According to DFT (r2SCAN), AcRhSi$_3$ in C2/m (face: (0 0 1), rich: Si) has a minimum surface energy over (001) terminations at the highest allowed silicon chemical potential of 0.70 J/m² and a WF of the (001) surface with the termination favored at the silicon-rich chemical potential limit of 4.04 eV.